Calculated properties

r²SCAN+U+rVV10 run on Co2BiYSe5 (P21/m) finished: cell volume (Z = 2) = 445.5 Å³
PET-OMAD-S (machine-learned potential) run on PdHfSi (Pnma) finished: unit cell volume = 189.3 Å³, number of formula units Z = 4
PBEsol run on MgMnCr4Se8 (F-43m) finished: unit cell volume (Z = 4) = 1173 Å³
PET-OMat-S (machine-learned potential) run on Rh3CoSb4S4 (R3) finished: unit cell volume (hexagonal axes) = 658.0 Å³, number of atoms in the cell = 36, volume per atom = 18.28 Å³
PW91 run on NaCl-type gallium(III) arsenide finished: unit-cell volume (Z = 4) = 160.0 Å³
r²SCAN+U run on AlMnBO5 (P21/c) finished: cell volume = 276.2 Å³, number of formula units Z = 4
PET-OMat-S (machine-learned potential) run on SnZnCu2S2Se2 (P1) finished: volume of the unit cell (Z = 1) = 176.3 Å³
r²SCAN+rVV10 run on C16H12N6S4Zn (P-1) finished: unit cell volume = 941.5 Å³, number of formula units Z = 2, volume per atom = 12.07 Å³
PBEsol run on Ag2Cd (I4/mmm) finished: unit-cell volume (Z = 2) = 106.0 Å³, volume per atom = 17.67 Å³
r2SCAN run on Gd5O4(TeO3)2I3 (C2/m) finished: unit-cell volume = 770.8 Å³, number of formula units Z = 2
MACE-MPA-0+D3(BJ) (machine-learned potential) run on GaAl2Li3S6 (C2) finished: unit cell volume = 458.4 Å³, number of atoms in the cell = 24
r²SCAN+D3(BJ) run on AlBr2I (P-1) finished: volume of the unit cell = 301.5 Å³, number of formula units Z = 2
r2SCAN run on Mg2TiS4 (P-3m1) finished: volume of the unit cell = 292.7 Å³, number of formula units Z = 2
r²SCAN+rVV10 run on Al2Mo3C (P4132) finished: unit-cell volume = 320.2 Å³, number of formula units Z = 4, volume per atom = 13.34 Å³
AM05 run on Ca2Li2BrCl5 (P1) finished: cell volume = 236.7 Å³, number of atoms in the cell = 10
HSE06 run on Pb2K2O3 (I213) finished: cell volume = 619.1 Å³, number of formula units Z = 4